First-principles data

BaAl$_2$Si$_2$O$_8$ (space group P$\bar{3}$)
functional: r2SCAN meta-GGA
K/μ: 2.34
longitudinal sound velocity v$_L$: 6.52 km s⁻¹
shear wave velocity: 3.40 km s⁻¹
average sound velocity: 3.81 km s⁻¹
Debye temperature T$_D$: 463 K
amorphous limit of the lattice thermal conductivity: 1.2 W m⁻¹ K⁻¹

Lu$_3$AlO$_6$ (space group Cmc2$_1$)
functional: r2SCAN meta-GGA
K/μ: 2.16
longitudinal sound velocity v$_L$: 5.54 km s⁻¹
shear wave velocity: 2.96 km s⁻¹
average sound velocity: 3.31 km s⁻¹
Debye temperature T$_D$: 427 K
amorphous limit of the lattice thermal conductivity: 1.2 W m⁻¹ K⁻¹

NiSbAs (space group Pmn2$_1$)
functional: r2SCAN meta-GGA
remark: metallic, and in good metals electrons carry most of the heat
K/μ: 2.01
longitudinal sound velocity v$_L$: 4.88 km s⁻¹
shear wave velocity: 2.67 km s⁻¹
average sound velocity: 2.97 km s⁻¹
Debye temperature T$_D$: 334 K
amorphous limit of the lattice thermal conductivity: 0.81 W m⁻¹ K⁻¹

Y$_2$Mn$_3$RuSi$_4$ (space group P$\bar{4}$m2)
functional: r2SCAN meta-GGA
remark: metallic, and in good metals electrons carry most of the heat
K/μ: 1.44
longitudinal sound velocity v$_L$: 6.34 km s⁻¹
shear wave velocity: 3.81 km s⁻¹
average sound velocity: 4.22 km s⁻¹
Debye temperature T$_D$: 492 K
amorphous limit of the lattice thermal conductivity: 1.2 W m⁻¹ K⁻¹

LiInW$_2$O$_8$ (space group C2/c)
functional: r2SCAN meta-GGA
K/μ: 1.95
longitudinal sound velocity v$_L$: 4.79 km s⁻¹
shear wave velocity: 2.65 km s⁻¹
average sound velocity: 2.95 km s⁻¹
Debye temperature T$_D$: 388 K
amorphous limit of the lattice thermal conductivity: 1.1 W m⁻¹ K⁻¹

(NH$_4$)$_2$VOF$_4$ (space group Pna2$_1$)
functional: r2SCAN+U+rVV10
K/μ: 1.96
longitudinal sound velocity v$_L$: 5.13 km s⁻¹
shear wave velocity: 2.83 km s⁻¹
average sound velocity: 3.15 km s⁻¹
Debye temperature T$_D$: 472 K
amorphous limit of the lattice thermal conductivity: 1.5 W m⁻¹ K⁻¹

CuS$_2$O$_6$F$_2$ (space group P$\bar{1}$)
functional: r2SCAN+rVV10
K/μ: 1.44
longitudinal sound velocity v$_L$: 3.88 km s⁻¹
shear wave velocity: 2.33 km s⁻¹
average sound velocity: 2.58 km s⁻¹
Debye temperature T$_D$: 329 K
amorphous limit of the lattice thermal conductivity: 0.87 W m⁻¹ K⁻¹

Sr2AuGa (space group P21/m)
functional: r2SCAN meta-GGA
remark: metallic, and in good metals electrons carry most of the heat
K/μ: 2.77
longitudinal sound velocity v$_L$: 2.98 km s⁻¹
shear wave velocity: 1.47 km s⁻¹
average sound velocity: 1.65 km s⁻¹
Debye temperature T$_D$: 158 K
amorphous limit of the lattice thermal conductivity: 0.34 W m⁻¹ K⁻¹

LuAuAl (space group P$\bar{6}$2m)
functional: r2SCAN meta-GGA
remark: metallic, and in good metals electrons carry most of the heat
K/μ: 2.27
longitudinal sound velocity v$_L$: 3.97 km s⁻¹
shear wave velocity: 2.09 km s⁻¹
average sound velocity: 2.34 km s⁻¹
Debye temperature T$_D$: 257 K
amorphous limit of the lattice thermal conductivity: 0.62 W m⁻¹ K⁻¹

Y$_2$PdPt$_3$Al$_4$ (space group P$\bar{4}$m2)
functional: r2SCAN meta-GGA
remark: metallic, and in good metals electrons carry most of the heat
K/μ: 6.27
longitudinal sound velocity v$_L$: 4.22 km s⁻¹
shear wave velocity: 1.53 km s⁻¹
average sound velocity: 1.74 km s⁻¹
Debye temperature T$_D$: 197 K
amorphous limit of the lattice thermal conductivity: 0.58 W m⁻¹ K⁻¹

RbMg$_4$Mn$_6$O$_{15}$ (space group Im$\bar{3}$m)
functional: r2SCAN+U
remark: metallic, and in good metals electrons carry most of the heat
K/μ: 1.56
longitudinal sound velocity v$_L$: 7.34 km s⁻¹
shear wave velocity: 4.32 km s⁻¹
average sound velocity: 4.78 km s⁻¹
Debye temperature T$_D$: 641 K
amorphous limit of the lattice thermal conductivity: 1.8 W m⁻¹ K⁻¹

Lu$_5$Ru$_2$O$_{12}$ (space group C2/m)
functional: r2SCAN meta-GGA
K/μ: 2.16
longitudinal sound velocity v$_L$: 5.74 km s⁻¹
shear wave velocity: 3.07 km s⁻¹
average sound velocity: 3.43 km s⁻¹
Debye temperature T$_D$: 442 K
amorphous limit of the lattice thermal conductivity: 1.2 W m⁻¹ K⁻¹